Simulation summary

When CdAlSbS [R3m] is calculated with r²SCAN+rVV10, the unit-cell volume (hexagonal axes) is 323.9 Å³ and the number of formula units Z is 3.
When hexagonal LaInGa [P63/mmc] is calculated with LDA, the unit-cell volume (Z = 2) is 144.6 Å³ and the volume per atom is 24.10 Å³.
We ran PW91 on tetragonal WCu2Pt [P4/mmm] and found that its unit-cell volume is 56.76 Å³, its number of formula units Z is 1 and its volume per atom is 14.19 Å³.
We ran PBE on anti-Ruddlesden-Popper Ba4Bi2O and found that its unit-cell volume is 531.6 Å³, its number of atoms in the cell is 14 and its volume per atom is 37.97 Å³.
When FeOBr [Pmmn] is calculated with r²SCAN+U, the unit-cell volume (Z = 2) is 112.7 Å³ and the volume per atom is 18.79 Å³.
When rock-salt InN [Fm-3m] is calculated with PBE, the unit-cell volume is 104.4 Å³, the number of atoms in the cell is 8 and the volume per atom is 13.04 Å³.
When orthorhombic AgTa3O8 [Ibam] is calculated with r2SCAN, the unit-cell volume (48 atoms) is 533.3 Å³.
When NaMnBi [P4/nmm] is calculated with r2SCAN, the unit-cell volume (6 atoms) is 157.1 Å³.
When monoclinic Cu2CdSnSeTe3 [Cm] is calculated with N12, the unit-cell volume (16 atoms) is 454.6 Å³.
We ran PBEsol on orthorhombic Ta6Cr5Mn [Immm] and found that its unit-cell volume is 342.4 Å³ and its number of formula units Z is 2.
We ran r2SCAN on orthorhombic In3Ga2Sn3 [Immm] and found that its unit-cell volume is 394.4 Å³, its number of formula units Z is 2 and its volume per atom is 24.65 Å³.
We ran LDA on tetragonal FeNi2HgN [P4/mmm] and found that its unit-cell volume is 54.75 Å³ and its number of formula units Z is 1.
We ran r²SCAN+rVV10 on Pb3Se2S [Immm] and found that its unit-cell volume (12 atoms) is 336.4 Å³.
When rhombohedral ordered Mg0.5Hg0.5S0.75Se0.25 [R3m] is calculated with PBEsol, the unit-cell volume (hexagonal axes, 24 atoms) is 596.8 Å³ and the volume per atom is 24.87 Å³.
We ran r2SCAN on rhombohedral TiRh3 [R-3m] and found that its unit-cell volume (hexagonal axes, 12 atoms) is 167.3 Å³ and its volume per atom is 13.94 Å³.
When tetragonal Ti3Ni4 [I4/mmm] is calculated with PBEsol, the unit-cell volume (Z = 2) is 177.4 Å³.
We ran r2SCAN on rhombohedral Zn2HfSnO6 [R3] and found that its unit-cell volume (hexagonal axes, 60 atoms) is 683.7 Å³.
We ran PBEsol on rhombohedral Mn2CrSiS6 [R3] and found that its unit-cell volume (hexagonal axes) is 449.3 Å³ and its number of atoms in the cell is 30.
When delafossite YCuO2 [R-3m] is calculated with PBE, the unit-cell volume (hexagonal axes, 12 atoms) is 189.3 Å³ and the volume per atom is 15.78 Å³.
When triclinic Mg2Al2SbN5 [P1] is calculated with r²SCAN+rVV10, the unit-cell volume is 241.2 Å³, the number of atoms in the cell is 20 and the volume per atom is 12.06 Å³.
We ran r2SCAN on cubic Zr4Pd2N [Fd-3m] and found that its unit-cell volume is 1947 Å³, its number of atoms in the cell is 112 and its volume per atom is 17.38 Å³.
When hexagonal Rh6TlAs4 [P-6m2] is calculated with r2SCAN, the unit-cell volume (11 atoms) is 172.6 Å³.
When monoclinic In2GaAs3 [Cm] is calculated with PBE, the unit-cell volume (Z = 4) is 661.4 Å³.
When SrIn2S2Se2 [Cccm] is calculated with PET-MAD-S 1.6+D3(BJ) (machine-learned potential), the unit-cell volume is 762.0 Å³ and the number of atoms in the cell is 28.